crystal	symmetry	method	energy of formation [eV/atom]
GdRu$_3$Si$_2$	#191	DFT-r2SCAN	-0.7